Fe3O24P6W (R3, #146)
functional: r²SCAN+U
bulk modulus B0: 43 GPa

akimotoite (MgSiO3) (R-3), Yb on Mg's site
functional: r²SCAN with HSE06 band edges
E_ZPL (hole capture, initial charge 0): 4.67 eV
relaxation energy E_rel (hole capture, initial charge 0): 1.00 eV
average phonon energy for hole capture in charge state 0: 91 meV
Huang–Rhys factor (lower bound) for hole capture in the 0 charge state: 11.1
crossing-point barrier for nonradiative multiphonon hole capture by the center in charge state 0: 3.35 eV
photoluminescence peak energy for radiative recombination of a valence-band hole with the defect in charge state 0: 3.67 eV

Ti5Al4 intermetallic (P63/mcm, #193), constrained to the Zr5Al4 lattice
functional: GGA-PBEsol
electronic density of states near the Fermi level (within about 0.4 eV): 1.206 states/eV per atom
spin polarization near the Fermi level: -1.29 %
maximum spin magnetic moment on a single atom: 0.257 μB

InGaAlSb3 (indium gallium aluminum antimonide) (Imm2, #44)
functional: HSE06 with spin–orbit coupling
thermopower of the undoped material at 600 K assuming DOS-proportional scattering: -602 μV/K
thermopower of the undoped material at 900 K assuming DOS-proportional scattering: -397 μV/K

BaZnGe (barium zinc germanide) (P63/mmc, #194)
functional: HSE06 with spin–orbit coupling
intrinsic carrier concentration at 300 K: 3.1e+20 cm^-3
intrinsic carrier concentration at 600 K: 3.4e+20 cm^-3
intrinsic carrier concentration at 900 K: 3.9e+20 cm^-3

Ga4PAs3 (Pm)
functional: LDA
formation energy per atom: -0.32 eV per atom

Ba3Ag3InTe6 (barium silver indium telluride) (Cmc21, #36)
functional: r²SCAN+rVV10
C11: 74.3 GPa
C12: 26.9 GPa
C13: 23.7 GPa
C22: 60.2 GPa
C23: 23.4 GPa
C33: 41.5 GPa

RbScO2 (rubidium scandium oxide) (P63/mmc, #194)
functional: r²SCAN
Vzz at the Rb nucleus: -17.1 ×10²¹ V/m²
quadrupole asymmetry parameter for rubidium: 0.00
Rb quadrupolar coupling magnitude: 55.3 MHz
max. NQR freq. (Rb): 27.6 MHz
Vzz at the Sc nucleus: 3.41 ×10²¹ V/m²
quadrupole asymmetry parameter for scandium: 0.00